DFT results

## Rb₂HgSe₂ in I4/mmm, #139
GGA-PBEsol results
theoretical band gap: 1.6 eV